DFT results

Sr2GaSn2 in C2/m by r2SCAN meta-GGA → ωp 1.58 eV, root-mean-square Fermi velocity 3.58 ×10⁵ m/s, ρ·λ 77.4 ×10⁻¹⁶ Ω m², minimum unscreened plasma frequency 1.25 eV, ωp,max 1.92 eV, figure of merit ρλ along the optimal transport axis 55.7 ×10⁻¹⁶ Ω m²